Computed values

1. HfTa2B6 in P6/mmm: r2SCAN computed bandgap 0.00 eV